Computed values

- C6N3S2F8 [P-1]: r2SCAN+rVV10 average Bader volume of C 5.2 Å^3, average Bader volume of N 17.2 Å^3, average Bader volume of S 22.2 Å^3, average Bader volume of F 13.8 Å^3
- ordered MgSe0.5S0.5 [#156], Mg vacancy defect (VMg), site 1a at 0 0 0: r2SCAN with HSE06 band edges number of singly occupied orbitals in the -1 charge state 1, number of singly occupied orbitals in the -2 charge state 0.00
- La5In2Te2 [Cmce]: r2SCAN+rVV10 Fermi-level density of states 0.72 per eV per atom
- CsCl-type ScIr, holes: r2SCAN with spin–orbit coupling (remark: The undoped crystal's own electrons and holes change the coefficient by 10 μV/K or more up to 10²⁰ per cm³ at 300 K, up to 10²¹ at 600 K and up to 10²¹ at 900 K, and the second set's often at heavier doping and lower temperature too. Those values, of which some even have their sign reversed, hang on the overlap, and on giving electrons and holes the same relaxation time. HSE06 gives these bands no gap) S at carrier concentration 1e+18 cm⁻³ and T = 900 K -13 μV/K, S at carrier concentration 1e+19 cm⁻³ and T = 900 K -12 μV/K, S at carrier concentration 1e+20 cm⁻³ and T = 900 K -8 μV/K, S at carrier concentration 1e+21 cm⁻³ and T = 900 K 24 μV/K
- GaAs/InxAl1−xP (x = 0.375), strained to GaAs (001): HSE06 with spin–orbit coupling CBO (second layer − the first layer) 0.039 eV, VBO (first layer − the second layer) 0.798 eV, computed energy gap of the first layer 1.304 eV, computed energy gap of the second layer 2.141 eV
- LaNi9Si4 (lanthanum nickel silicide) [#140]: r²SCAN ρ × λ (worst axis) 18.8 ×10⁻¹⁶ Ω m²
- Cs3LiPu2Br9 [P-3m1]: r2SCAN+U magnitude of the Pu spin magnetic moment with spin-orbit coupling 5.01 Bohr magnetons, total spin moment M_spin with spin–orbit coupling (SOC) 10.73 μB per formula unit
- C8H8N4O2 [#2]: r2SCAN+rVV10 shifted to the HSE06 gap index of refraction at 589 nm along a principal axis tilted 22° from b 1.53, index of refraction at 589 nm along a principal axis tilted 10° from a 1.93, refractive index (589 nm, 44° from c) 2.21